Compound & Symmetry & System & Method & Remark & Result \\
\hline
YKTe₂ & R3̄m & at the lattice parameters of KLaTe₂ & LAK & - & CBM effective mass 0.63 m_0 \\
MnPbF₆ & R3̄m & - & r2SCAN+U & - & ρ 3.28 g/cm3; E_hull (compound itself excluded from the hull) 172 meV atom⁻¹ \\
ZrGeSi & Cmcm & - & PBEsol & - & magnetization M 0.0 μ_B/atom \\
Cu₂CaSi₂ & I4/mmm & - & r2SCAN & - & magnetization M 0.0 μ_B/atom \\
dolomite-type barium titanium borate & - & - & HSE06 & without LO-TO splitting & highest optical phonon frequency at Γ 1251 cm⁻¹ \\
antimony selenide & Pnma & 2D sheet, layer number N = 1 & PET-OMAD-S+D3(BJ) (machine-learned potential) & - & energy of cleavage 0.9 J/m² \\
LiAcSb2Se & I4/mmm & - & r2SCAN+rVV10 & - & ρ 6.94 g/cm3; E_hull (compound itself excluded from the hull) 36 meV atom⁻¹; E_coh per atom 3.99 eV per atom; N(E_F) 0.31 per eV per atom \\
indium oxyiodide & Pmmn & orbitals: I In O & r2SCAN+rVV10 & - & computed monolayer E_g,dir − E_g 0.32 eV; monolayer ionization potential 6.06 eV; vacuum potential step across an isolated monolayer 0.00 eV; computed bandgap difference ΔE_g (isolated layer minus bulk crystal) 0.31 eV; total magnetic moment per area of an isolated single layer 0 μB per nm² \\